Li4Pt3Si [R32]
functional: HSE06
calculated band gap: 0.00 eV

orthorhombic Co1 Mo2 P1 [Amm2], on the lattice of Ta2CoP
functional: HSE06
calculated band gap: 0.00 eV

cubic Li1 Pd1 Sn1 Y1 [F$\bar{4}$3m]
functional: WC
calculated band gap: 0.34 eV

orthorhombic ordered Ba$_{0.75}$Sr$_{0.25}$O$_2$ [Immm]
functional: r²SCAN
calculated band gap: 2.88 eV

KTlBr2 [R-3m]
functional: HSE06
calculated band gap: 4.19 eV

monoclinic Br3 In1 Li1 Rb1 [P2$_1$/m]
functional: r²SCAN+rVV10
calculated band gap: 3.26 eV

monoclinic P1 Rb1 S2 [Cc]
functional: Hartree-Fock
calculated band gap: 8.82 eV

Sr0.875Ba0.125Gd2O4 [Pnma], random alloy
functional: HSE06
calculated band gap: 5.02 eV

1T-HfS2 [P-3m1]
functional: B3LYP
calculated band gap: 2.41 eV
experimental value: band gap 2.0 eV (indirect)

rhombohedral Ac1 F12 K2 Mg3 [R$\bar{3}$m]
functional: HSE06
calculated band gap: 0.11 eV

trigonal Li1 P15 Si9 W4 [P$\bar{3}$m1], no spin
functional: r²SCAN+rVV10
calculated band gap: 0.86 eV

monoclinic Mg1 Na2 Se4 Zr1 [P2/m]
functional: HSE06
calculated band gap: 1.50 eV